Simulation summary

a learned potential predicts that Zn3Be3Se4S2 in I-42d has a height above the crystal of the lowest other structure that a search finds, as a learned potential, and not DFT, relaxes both of -4 meV per atom.